Simulation summary

TmTl(100) [Pm-3m] deposited on WO3(001) [P4/nmm] by r2SCAN+rVV10 (remark: this method failed a lab check: work of separation) => interfacial work of separation 4.41 J/m2